r2SCAN, harmonic, at constant volume run on ZrSnO₄ (Pca2₁) finished: harmonic heat capacity at 298 K by r2SCAN = 112.8 J/(mol K)
r2SCAN+rVV10 run on BaMgSe₂ (Pnma) finished: isochoric heat capacity (50 K) = 40.8 J/(mol K), isochoric heat capacity (100 K) = 72.4 J/(mol K), isochoric heat capacity (200 K) = 90.8 J/(mol K), isochoric heat capacity (298 K) = 95.6 J/(mol K), isochoric heat capacity (600 K) = 98.8 J/(mol K), isochoric heat capacity (1000 K) = 99.2 J/(mol K)